Simulation summary

r²SCAN+rVV10 gives amorphous Ge11Ga8Se81 (remark: a learned potential made the glass) a vibrational entropy at 300 K of 5.03 k_B per atom and a ZPVE of 26.5 meV atom⁻¹.

DFT-r2SCAN predicts that iridium palladium boride (IrPd₃B₂) (space group C2/m) has an energy above the hull (EAH) of 45 meV atom⁻¹, a cohesive energy (E_coh) of 5.55 eV atom⁻¹, a DOS at the Fermi level of 0.28 per eV per atom, a bare electronic specific heat coefficient γ of 4.02 mJ/(mol K²), a ρ_calc of 11.64 g/cm³ and a heat of formation with spin-orbit effects included of -0.236 eV atom⁻¹.